We ran r²SCAN+rVV10 on La2S4Sn (I-42d) and found that its net magnetization is 0.00 μB/atom.

When FKO2Ti (Pmma) is calculated with r²SCAN+rVV10, the D_calc is 3.77 g/cm³, the ΔE vs. competing phases is 9 meV per atom and the E_coh is 5.72 eV per atom. As measured, FKO2Ti (cubic perovskite, Pm-3m) has a density of 3.68 g/cm³ (X-ray density).

When AsK2O5V (Pma2) is calculated with r2SCAN, the enthalpy of formation is -2.12 eV per atom.

When GdNiSn (Pnma) is calculated with r2SCAN, the site magnetic moment (max.) is 7.10 μB, the J_s is 0.00 T, the magnitude of the spin polarisation of the Fermi-level density of states is 0.0 % and the energy of the lowest non-ferromagnetic order relative to the ferromagnetic state is -4 meV per magnetic atom.

We ran PBEsol on CaTe3 (Im-3m) and found that its enthalpy of formation is -0.74 eV per atom.

We ran r2SCAN on BBeEuF7 (R3m) (remark: the magnetic order is undecided) and found that its site magnetic moment (max.) is 6.84 μB, its J_s is 0.65 T and its energy of the lowest non-ferromagnetic order relative to the ferromagnetic state is 0.0 meV per magnetic atom.

We ran r²SCAN+U+rVV10 on NbVBr2Cl2 (P-1) and found that its site magnetic moment (max.) is 2.46 μB, its J_s is 0.00 T and its energy of the lowest non-ferromagnetic order relative to the ferromagnetic state is -92 meV per magnetic atom.

When HfMgSb (P4/nmm) is calculated with r2SCAN, the volume per atom is 22.7 Å^3/atom.